Simulation summary

| crystal | symmetry | theory | result |
|---|---|---|---|
| C<sub>2</sub>Er<sub>2</sub>Re | No. 62 | r²SCAN | NN Re–C separation 1.91 Å; NN Er–C separation 2.46 Å |
| MnNiRh<sub>14</sub> | No. 123 | r²SCAN | NN Ni–Rh separation 2.66 Å; NN Rh–Rh separation 2.67 Å; NN Mn–Rh separation 2.68 Å |
| AgO<sub>8</sub>Rb<sub>3</sub>Se<sub>2</sub> | No. 164 | r²SCAN | NN Se–O separation 1.63 Å; NN Ag–O separation 2.47 Å; NN Rb–O separation 2.74 Å |
| Sc2Ni2In | Cmmm | r²SCAN | NN Ni–Ni separation 2.39 Å; NN Sc–Ni separation 2.63 Å; NN Ni–In separation 2.71 Å |
| DyGa2 | P6/mmm | r²SCAN | NN Ga–Ga separation 2.41 Å; NN Dy–Ga separation 3.16 Å |
| AgAl<sub>3</sub>Mg | No. 11 | r²SCAN | NN Ag–Al separation 2.62 Å; NN Al–Al separation 2.65 Å; NN Mg–Ag separation 2.85 Å |
| Ag<sub>2</sub>Al<sub>2</sub>Ca | No. 139 | r²SCAN | NN Ag–Al separation 2.61 Å; NN Ca–Ag separation 3.29 Å |
| Ag<sub>4</sub>CuF<sub>7</sub> | No. 2 | r²SCAN+U | NN Cu–F separation 1.87 Å; NN Ag–F separation 2.12 Å |
| DyHoNa<sub>2</sub>S<sub>4</sub> | No. 10 | r²SCAN | NN Ho–S separation 2.73 Å; NN Dy–S separation 2.74 Å; NN Na–S separation 2.91 Å |
| Cl<sub>5</sub>CoCu<sub>2</sub> | No. 8 | r²SCAN+U+rVV10 | NN Cu–Cl separation 2.27 Å; NN Co–Cl separation 2.31 Å |
| Br<sub>6</sub>Li<sub>2</sub>RbTl | No. 146 | r²SCAN+rVV10 | NN Li–Br separation 2.65 Å; NN Tl–Br separation 2.78 Å; NN Rb–Br separation 3.23 Å |
| Cr<sub>3</sub>O<sub>8</sub>P<sub>2</sub> | No. 14 | r²SCAN+U | NN P–O separation 1.51 Å; NN Cr–O separation 2.05 Å |
| Cu<sub>2</sub>RhY<sub>2</sub> | No. 12 | r²SCAN | NN Cu–Cu separation 2.49 Å; NN Rh–Cu separation 2.52 Å; NN Y–Rh separation 2.86 Å; NN Y–Cu separation 2.89 Å |
| B<sub>4</sub>Mg<sub>2</sub>Ru<sub>5</sub> | No. 55 | r²SCAN | NN B–B separation 1.90 Å; NN Ru–B separation 2.16 Å; NN Mg–Ru separation 2.59 Å |
| Br<sub>6</sub>HgNaU | No. 163 | r²SCAN+rVV10 | NN U–Br separation 2.72 Å; NN Na–Br separation 2.95 Å; NN Hg–Br separation 3.23 Å |
| LaMgTe<sub>3</sub>Tl | No. 63 | r²SCAN+rVV10 | NN Mg–Te separation 2.76 Å; NN La–Te separation 3.22 Å; NN Tl–Te separation 3.54 Å |